According to PET-OMat-S (machine-learned potential), InHfTi2N4 (P2/m) has a cell volume (8 atoms) of 88.21 Å³.
At the LDA level, diamond cubic Si (Fd-3m) shows a cell volume (8 atoms) of 156.5 Å³ and a volume per atom of 19.57 Å³.